Ni2Mn3O8 in C2/m; r²SCAN+DMFT at 600 K with no U on the anions; photon energy at α = 5 × 10⁴ cm⁻¹ for an insulator in DMFT 2.0 eV; solar absorptance αs of the 200 nm insulating film (DMFT) 40 %; absorption coefficient at a wavelength of 633 nm from dynamical mean-field theory 5.0 per μm; reflectance at a wavelength of 633 nm from dynamical mean-field theory 23 %; energy gap of the paramagnetic state in the DFT+DMFT calculation of optical properties 1.6 eV